DFT results

crystal & symmetry & system & functional & result \\
\hline
Ag$_3$O & P$\bar{3}$1m, #162 & (2$\bar{1}$$\bar{1}$1) surface plane & r2SCAN & E$_{surf}$ 0.87 J/m^2 \\
zircon-type cerium(IV) silicate & - & - & r2SCAN & m$_e$* (DOS) 36 m₀; CB effective density of states at 300 K 5.5e+21 cm^-3; energy distance from the lowest conduction band to the next 0.00 eV; valence-band hole effective mass 2.1 m₀; m$_h$* (DOS) 8.3 m₀; effective density of states in the valence band at 300 K 6e+20 cm^-3 \\
HfRuP & Pnma, #62 & - & Eliashberg theory (on r²SCAN's linear response, with PBEsol's spin-orbit correction) & coherence length ξ of the defect-free superconductor from r2SCAN, with any correction for spin-orbit interaction 16 nm; λ⟨ω²⟩ (r2SCAN, with any SOC correction) 468 meV² \\
Tl$_2$TeS$_8$ & P$\bar{1}$, #2 & - & r²SCAN+rVV10 & theoretical VBM–CBM gap 1.34 eV \\
ScFeAl & Amm2 & - & r2SCAN & mean atomic volume 16.2 Å^3/atom \\
MnB4 & P21/c & - & RPBE & E$_f$ -0.28 eV per atom \\
Ti$_2$Ta$_2$In & I4/mmm, #139 & - & r2SCAN & median phonon energy weighted by contribution to the resistivity at 77 K 13 meV \\
indium(III) telluride & Imm2, #44 & - & HSE06+SOC & intrinsic σ/τ along the a axis at 600 K 0.0012 ×10¹⁸ per Ω m s; intrinsic σ/τ along the a axis at 900 K 0.039 ×10¹⁸ per Ω m s; intrinsic electrical conductivity in the b direction divided by the relaxation time at 600 K 0.00057 ×10¹⁸ per Ω m s; intrinsic electrical conductivity in the b direction divided by the relaxation time at 900 K 0.016 ×10¹⁸ per Ω m s; intrinsic c-axis conductivity per unit relaxation time (σ$_c$/τ) at T = 600 K 0.00080 ×10¹⁸ per Ω m s; intrinsic c-axis conductivity per unit relaxation time (σ$_c$/τ) at T = 900 K 0.025 ×10¹⁸ per Ω m s \\
ScTiTaO$_6$ & P$\bar{3}$1c, #163 & - & DD-r²SCANH & theoretical E$_g$ (direct) 5.128 eV \\
CoNiCuAl & P4mm, #99 & in the RuNiCuAl lattice & PBEsol & nearest-neighbor distance averaged over all atoms 2.495 Å; mean distance between the cobalt site and the 14 closest atoms 2.681 Å \\
ordered CuGa$_{0.5}$Al$_{0.5}$S$_2$ & I$\bar{4}$2m, #121 & T = 600 K & r2SCAN & phonon frequency below which 50% of the heat is carried for a grain size of 100 nm 52 1/cm; phonon frequency below which 90% of the heat is carried for a grain size of 100 nm 123 1/cm \\
Sr$_2$Ir$_2$Al & C2/c, #15 & - & r2SCAN & Fermi-level DOS including spin-orbit effects 0.49 per eV per atom \\